Ti4ZrV3Ge4 (space group I-42m) by PET-MAD-S 1.6 (machine-learned potential) -> volume 15.9 Å³ per atom
Ir$_{3}$Zr$_{2}$Si$_{5}$ (space group Ibam) by r2SCAN meta-GGA -> volume 15.7 Å³ per atom